DFT results

Mg6V4O13(AsO4)2 in C2/m was studied in DFT-r2SCAN, where its density equals 3.51 g/cm³, its energy above competing phases equals 5 meV/atom and its cohesive energy equals 5.39 eV/atom. RuAs2Te in P-1 was studied in DFT-r2SCAN, where its density equals 7.38 g/cm³, its energy above competing phases equals 45 meV/atom and its cohesive energy equals 3.89 eV/atom.